Calculated properties

[r²SCAN] Y2MgRh5Ge2 (P4/mbm, tetragonal): volume-specific absorption cross-section σ_abs/V of a small sphere in H₂O (400–700 nm) = 20 μm²/μm³, volume-specific absorption cross-section σ_abs/V of a small sphere in H₂O (700–1350 nm) = 4.9 μm²/μm³
[r²SCAN] Ba3Pd4Al7 (C2/m, monoclinic): volume-specific absorption cross-section σ_abs/V of a small sphere in H₂O (400–700 nm) = 24 μm²/μm³, volume-specific absorption cross-section σ_abs/V of a small sphere in H₂O (700–1350 nm) = 6.4 μm²/μm³
[r2SCAN+rVV10] Mg2In3Bi2 (C2/m, monoclinic): volume-specific absorption cross-section σ_abs/V of a small sphere in H₂O (400–700 nm) = 7.9 μm²/μm³, volume-specific absorption cross-section σ_abs/V of a small sphere in H₂O (700–1350 nm) = 2.8 μm²/μm³
[r²SCAN] HfRuAl3 (Pm-3m, cubic): volume-specific absorption cross-section σ_abs/V of a small sphere in H₂O (400–700 nm) = 14 μm²/μm³, volume-specific absorption cross-section σ_abs/V of a small sphere in H₂O (700–1350 nm) = 5.2 μm²/μm³
[r2SCAN+rVV10] La4IrPtI2 (P2/m, monoclinic): volume-specific absorption cross-section σ_abs/V of a small sphere in H₂O (400–700 nm) = 17 μm²/μm³, volume-specific absorption cross-section σ_abs/V of a small sphere in H₂O (700–1350 nm) = 8.6 μm²/μm³
[r²SCAN] CaPdZn2Ge (Imm2): volume-specific absorption cross-section σ_abs/V of a small sphere in H₂O (400–700 nm) = 27 μm²/μm³, volume-specific absorption cross-section σ_abs/V of a small sphere in H₂O (700–1350 nm) = 5.9 μm²/μm³
[r²SCAN] Y2NiIrGa4 (Amm2, orthorhombic): volume-specific absorption cross-section σ_abs/V of a small sphere in H₂O (400–700 nm) = 17 μm²/μm³, volume-specific absorption cross-section σ_abs/V of a small sphere in H₂O (700–1350 nm) = 5.7 μm²/μm³
[r2SCAN+rVV10] BaBi (C2/m, monoclinic): volume-specific absorption cross-section σ_abs/V of a small sphere in H₂O (400–700 nm) = 10 μm²/μm³, volume-specific absorption cross-section σ_abs/V of a small sphere in H₂O (700–1350 nm) = 3.2 μm²/μm³